formula & space group & functional & result \\
\hline
Ba$_{7}$O$_{2}$Tl$_{3}$ & Cmmm & r2SCAN & energy above hull 11 meV/atom; cohesive energy 3.41 eV/atom; states at Fermi level 0.53 per eV per atom; unenhanced Sommerfeld coefficient 15.1 mJ/(mol K²); density 6.67 g/cm³; formation energy with spin-orbit coupling -1.253 eV/atom \\
AgInZn & P4/nmm & r2SCAN & energy above hull 60 meV/atom; cohesive energy 2.24 eV/atom; states at Fermi level 0.23 per eV per atom; unenhanced Sommerfeld coefficient 1.65 mJ/(mol K²); density 8.32 g/cm³ \\